formula	space group	method	maximum first-shell bond length around zinc [angstrom]
LaZnAl	Imm2	r2SCAN	2.941